TlPtTa (space group #216) was studied in DFT (r2SCAN), where its enthalpy of formation equals -0.14 eV/atom. Within DFT (r2SCAN), Al2GaV (space group #119) is found to have an enthalpy of formation of -0.30 eV/atom. Within r2SCAN+rVV10, LuSe2 (space group #14) is found to have an enthalpy of formation of -1.69 eV/atom. CaCo2Si2 (space group I4/mmm) was studied in DFT (PBE), where its enthalpy of formation equals -0.62 eV/atom. α-ZrNCl was studied in rev-vdW-DF2, where its enthalpy of formation equals -1.97 eV/atom. Within LAK, TiHfC (space group #160) (remark: doubtful: it includes the strain energy of another functional's geometry) is found to have an enthalpy of formation of -0.69 eV/atom. Cu2NiO3 (space group C2/m) was studied in r2SCAN+U, where its enthalpy of formation equals -0.91 eV/atom. BaCrO3 (space group P63/mmc) was studied in DFT (r2SCAN), where its enthalpy of formation equals -2.62 eV/atom.